Computed values

| Formula | Symmetry | System | Functional | Remark | Result |
|---|---|---|---|---|---|
| BaCaMnTe3 | Cmcm | - | r2SCAN+rVV10 | - | energy above hull 10 meV/atom; cohesive energy 4.10 eV/atom; density 5.11 g/cm³; formation energy with spin-orbit coupling -1.527 eV/atom |
| AlMo4S8 | F-43m | - | r²SCAN | - | energy above hull 0.0 meV/atom; cohesive energy 4.83 eV/atom; density 4.73 g/cm³ |
| GaRuO4 | P21/c | - | r2SCAN+rVV10 | - | net moment 0.00 μB/atom |
| Tl2TiF6 | P-3m1 | free holes | HSE06 + SOC | - | highest power factor over relaxation time (300 K) 16 ×10¹⁰ W/(m K² s); highest power factor over relaxation time (600 K) 35 ×10¹⁰ W/(m K² s); highest power factor over relaxation time (900 K) 43 ×10¹⁰ W/(m K² s) |
| AgCu2Sn4 | - | (10-11) surface slab, thickness ≈ 7 Å, indices referred to the ordered cell, Bi substituted for the outermost Sn | optPBE-vdW | - | density of states within about 0.2 eV of the Fermi level 0.346 states/eV per atom |
| amorphous Co84Zr16 | - | - | r²SCAN | a learned potential made the glass; some cells are partly ordered; this method failed its lab check | vibrational thermal conductivity at 300 K 0.87 W/(m K) |
| ScHf2N3 | C2/m | - | r2SCAN+rVV10, from the optical spectrum | - | plasma energy of the free electrons 7.01 eV |
| AgScP2S6 | P-31c | Br incorporated on the S sublattice | r2SCAN+rVV10 with HSE06 band edges | further charges may be stable | zero phonon line (hole capture at charge -1) 1.56 eV; relaxation energy (hole capture at charge -1) 0.73 eV; mean phonon energy (hole capture at charge -1) 24 meV; classical barrier to nonradiative capture (hole capture at charge -1) 0.23 eV; emission peak if radiative (hole capture at charge -1) 0.83 eV; emission width at 300 K (hole capture at charge -1) 0.47 eV |
| Mg2InSn2 | P4/mbm | - | r²SCAN | - | width of hyperbolic range 0.00 eV; mean interband ε2 from 800 to 2500 nm 35 |
| Zr5Co4Ni | P4/mmm | - | r²SCAN | - | resistivity times mean free path along worst axis 44.0 ×10⁻¹⁶ Ω m² |
| Sr2CuZn2P3 | P63/mmc | - | r²SCAN | - | rms displacement along one axis at 298 K (Sr) 0.086 Å; rms displacement along one axis at 298 K (Cu) 0.089 Å; rms displacement along one axis at 298 K (Zn) 0.097 Å; rms displacement along one axis at 298 K (P) 0.082 Å |
| ordered Hf0.5Zr0.5O2 | I41md | (110) face, terminated by 2 O over HfZr | r²SCAN | - | theoretical gap at face 4.34 eV |